{"formula": "NbTl3S4", "sg": "I-43m", "xc": "r2SCAN and r2SCAN+rVV10", "remark": "signs depend on the cell's orientation", "linear electrooptic coefficient r41 (electronic only) [pm/V]": -1.07}